DFT results

Calculations on Tm3Cu4Ge4(1 2 1) surface (Immm) with the study of adsorption in HSE06+D4 (starting from r2SCAN's structures) yield a ΔE_H* (HSE06+D4) of -0.52 eV, an E_ads of CO (HSE06+D4) of -0.85 eV and a HSE06-D4 adsorption energy of H relative to that of CO of 0.33 eV.